First-principles data

Zn4SeS3 [P-43m] / r2SCAN with HSE06 band edges / p-type pinning energy E_pin(p) − E_VBM -0.29 eV / n-type doping limit below the CBM 0.02 eV
SrAs [#189] / r2SCAN+rVV10 with HSE06 band edges / p-type pinning energy E_pin(p) − E_VBM -0.75 eV
GeTa2O6 [#9] / r2SCAN with HSE06 band edges / p-type pinning energy E_pin(p) − E_VBM 1.16 eV / n-type doping limit below the CBM 1.14 eV
V2Mg2O7 [#2] / r2SCAN with HSE06 band edges (remark: only lower bounds) / p-type pinning energy E_pin(p) − E_VBM 1.92 eV / n-type doping limit below the CBM 0.16 eV